Within DFT-r2SCAN, CoIr (space group Pmmn) is found to have a unit cell volume of 51.24 Å³ and a number of formula units Z of 2.
Within DFT-PBEsol, LaO₆Sr₂Ta (space group Pmm2) is found to have a unit cell volume of 170.7 Å³ and a number of formula units Z of 1.
La2Cu2Ga (space group Immm) was studied in DFT-PBEsol, where its unit cell volume equals 210.8 Å³ and its number of formula units Z equals 2.
Within PET-MAD-S 1.6 (machine-learned potential), Ag₂Al₂Mg (space group C2/m) is found to have a unit cell volume of 174.5 Å³ and a number of formula units Z of 2.
Within r2SCAN+D3(BJ), PbS₄Te (space group P2/m) is found to have a unit cell volume of 145.1 Å³, a number of atoms in the cell of 6 and a volume per atom of 24.19 Å³.
Al₃GaHf₈N₄ (space group R3̄m) was studied in DFT-r2SCAN, where its unit cell volume (hexagonal axes, 48 atoms) equals 745.2 Å³.
Within DFT-PBEsol, C₂Ti₃ (space group C2/m) is found to have a unit cell volume of 236.7 Å³ and a number of atoms in the cell of 20.
Within DFT-PBEsol, As₄BeMgSn₂ (space group I4̄2m) is found to have a unit cell volume of 392.3 Å³, a number of formula units Z of 2 and a volume per atom of 24.52 Å³.
CaSeO4 (space group I41/amd) was studied in mBEEF, where its unit cell volume equals 341.1 Å³ and its number of atoms in the cell equals 24.
N₃YZn₃ (space group P6₃/mmc) was studied in DFT-r2SCAN, where its unit cell volume (14 atoms) equals 172.4 Å³.
Within DFT-PBEsol, InN₈Sc₆Y (space group C2/m) is found to have a unit cell volume (32 atoms) of 378.7 Å³.
CsSnH2Br (space group Cm) was studied in HISS, where its unit cell volume equals 299.4 Å³ and its number of formula units Z equals 2.
yttrium niobate (YNbO₄) (space group P2₁) was studied in DFT-PBEsol, where its unit cell volume equals 141.0 Å³ and its number of formula units Z equals 2.
LiMgPtBi (space group F-43m) was studied in DFT-HSE06, where its unit cell volume equals 291.4 Å³, its number of formula units Z equals 4 and its volume per atom equals 18.21 Å³.
MgMnTe₂ (space group P4̄m2) was studied in DFT-r2SCAN, where its unit cell volume (Z = 1) equals 130.5 Å³ and its volume per atom equals 32.62 Å³.
Within DFT-PBEsol, Ga₄InN₈Sc₂Y (space group I4̄m2) is found to have a unit cell volume (Z = 2) of 426.3 Å³ and a volume per atom of 13.32 Å³.
Sn₃SrTe₄ (space group R3̄m) was studied in r2SCAN+rVV10, where its unit cell volume (hexagonal axes, Z = 3) equals 799.2 Å³.
Within WC, fluorite-type lutetium dihydride is found to have a unit cell volume of 121.4 Å³ and a number of formula units Z of 4.
Within BEEF-vdW, Br₆GeSr (space group Fm3̄m) is found to have a unit cell volume (Z = 4) of 1413 Å³.
Within DFT (LDA), AsCa₂LiO (space group P4/mmm) is found to have a unit cell volume of 84.71 Å³ and a number of formula units Z of 1.
bismuth dioxide (BiO₂) (space group I4₁/amd) was studied in r2SCAN+D4, where its unit cell volume equals 395.3 Å³, its number of atoms in the cell equals 24 and its volume per atom equals 16.47 Å³.
CuGaIn₂O₅ (space group C2/m) was studied in DFT-r2SCAN, where its unit cell volume (36 atoms) equals 467.3 Å³ and its volume per atom equals 12.98 Å³.
Y2Zr2S7 (space group Fd-3m) was studied in MS0, where its unit cell volume equals 2088 Å³, its number of atoms in the cell equals 88 and its volume per atom equals 23.73 Å³.
MoNb₂S₈Zr (space group P3m1) was studied in GFN1-xTB (tight binding) (remark: doubtful: it relaxed to a cell whose proportions differ from the given one's by over 8%), where its unit cell volume (Z = 1) equals 217.2 Å³.